Simulation summary

1. Ti6IrCo (space group I4/mmm): DFT-PBEsol (remark: another spin order may be lower) total magnetic moment 0.60 μB/formula unit
2. bismuth selenide (space group C2/m): DFT-r2SCAN total magnetic moment 0.00 μB/formula unit
3. NbCr3Ga2C2 (space group P3m1): DFT-r2SCAN total magnetic moment 1.49 μB/formula unit
4. LaAl2Ge2 (space group P-3m1): DFT-r2SCAN total magnetic moment 0.00 μB/formula unit
5. HfZrI8 (space group P2/c): DFT-r2SCAN total magnetic moment 0.00 μB/formula unit
6. Pb2FeNbO6 (space group P4/mmm): LDA (VWN) (remark: another spin order may be lower) total magnetic moment 3.68 μB/formula unit
7. Ge3As2Te2 (space group R-3m): r2SCAN+rVV10 total magnetic moment 0.00 μB/formula unit
8. Ca3Cu4Ge4 (space group Immm): r2SCAN+rVV10 total magnetic moment 0.00 μB/formula unit